{"compound": "orthorhombic AgZn5", "space_group": "Cmmm, no. 65", "method": "PET-OMAD-S (machine-learned potential)", "lowest optical phonon frequency at Γ (imaginary shown as negative) [cm⁻¹]": 86.08}
{"compound": "cubic Ni2PbO4", "space_group": "Fd-3m, no. 227", "method": "r²SCAN", "lowest optical phonon frequency at Γ (imaginary shown as negative) [cm⁻¹]": 103.5}
{"compound": "triclinic C12H10Br2ZnN2O4", "space_group": "P-1, no. 2", "method": "rVV10", "lowest optical phonon frequency at Γ (imaginary shown as negative) [cm⁻¹]": 23.40}
{"compound": "rhombohedral Cd4Hg3S6Se", "space_group": "R3m, no. 160", "system": "at 1 GPa", "method": "GGA-PBEsol", "lowest optical phonon frequency at Γ (imaginary shown as negative) [cm⁻¹]": 15.50}